First-principles data

CsGeSbBr6 (#149) | DFT-LDA | unit-cell volume (Z = 1): 339.0 Å³
HfPbO3 (#160) | LAK | cell volume V (hexagonal axes): 218.1 Å³ | number of formula units Z: 3
Rh3ZrB (#221) | r2SCAN meta-GGA | cell volume V: 69.45 Å³ | number of formula units Z: 1
KYAu2Al2 (Cm) | GGA-PBE | cell volume V (Z = 2): 275.5 Å³